Co2Ni5Rh5 [C2/m] was studied in DFT-r2SCAN, where its ωp equals 4.41 eV, its root-mean-square Fermi velocity equals 3.19 ×10⁵ m/s, its ρλ equals 9.82 ×10⁻¹⁶ Ω m², its min. plasma freq. equals 4.13 eV, its maximum plasma frequency equals 4.56 eV and its ρλ along the most favorable axis equals 9.31 ×10⁻¹⁶ Ω m².

Within DFT-r2SCAN, chalcopyrite SnZnAs2 is found to have a minimum optical phonon frequency ω_min at the Γ point (imaginary modes negative) of 65.96 cm-1.

Cu_Zr in t-ZrO2 was studied in r2SCAN with HSE06 band edges, where its transition level ε(+2/+1) measured from the VBM equals 1.30 eV, its transition level ε(+2/+1) measured down from the CBM equals 4.41 eV, its transition level ε(+1/−1) measured from the VBM equals 1.47 eV and its transition level ε(+1/−1) measured down from the CBM equals 4.23 eV.

SnIrP [P2_1/c, monoclinic] was studied in DFT-r2SCAN, where its Ir 5d projected DOS at the Fermi level (states/eV per Ir atom) equals 0.25, its Sn 5s projected DOS at the Fermi level (states/eV per Sn atom) equals 0.023, its Sn 5p projected DOS at the Fermi level (states/eV per Sn atom) equals 0.28 and its P 3p projected DOS at the Fermi level (states/eV per P atom) equals 0.25.

Within DFT-r2SCAN, Sn8GaAu2 [C2/m, monoclinic] is found to have an Au 5d projected DOS at the Fermi level (states/eV per Au atom) of 0.090, a Ga 4s projected DOS at the Fermi level (states/eV per Ga atom) of 0.077, a Ga 4p projected DOS at the Fermi level (states/eV per Ga atom) of 0.19, a Sn 5s projected DOS at the Fermi level (states/eV per Sn atom) of 0.079 and a Sn 5p projected DOS at the Fermi level (states/eV per Sn atom) of 0.38.

Within DFT-r2SCAN, NbZrSb [Pnma, orthorhombic] is found to have a lightness (L*) of 77, a CIELAB a* of 0.00, a b* of 4 and a chroma (C*ab) of 4.

C7H5NO5 [P-1] was studied in r2SCAN+rVV10 shifted to the HSE06 gap, where its long-wavelength limit of the optical refractive index n∞ equals 1.87, its electronic part of the relative permittivity (εel) equals 3.51, its refractive index at 589 nm equals 1.97, its optical anisotropy Δn in the long-wavelength limit equals 0.680, its refractive-index anisotropy at 589 nm equals 0.837 and its Abbe's number equals 11.

Ir2Ti [Immm, orthorhombic] was studied in DFT-r2SCAN, where its mean atomic volume equals 14.7 Å^3/atom.